DFT results

Calculations on N(C) in Ga2CO (P3m1) (1-in-9 replacement) with PBE (remark: doubtful: it includes the strain energy of another functional's geometry) yield an energy of substitution of -2.03 eV.
Calculations on N(Ge) in Si4GeC3 (P-43m) (1-in-4 replacement) with PBE yield an energy of substitution of -4.39 eV.
With PBEsol, we obtain for Cu(Zn) in ordered Cd0.5Zn0.5O (P3m1) (at a (0001) biaxial strain of -0.75% (ordered structure's axes), site fraction 1/9) an energy of substitution of 2.56 eV.
With PBE+D3(BJ), we obtain for Sb(Se) (next to 3 Mo) in Mo3WS4Se4 (R3m) (1-in-8 replacement) an energy of substitution of 1.86 eV.